{"compound": "Ag3Mg2O6Ru", "space_group": "C2/m, #12", "method": "r2SCAN", "net magnetic moment [μB per atom]": 0.00}
{"compound": "AsGa", "system": "Te_As–Si_Ga pair", "method": "HSE06", "remark": "shallow levels aren't counted", "highest stable charge [e]": 2, "lowest stable charge [e]": 0}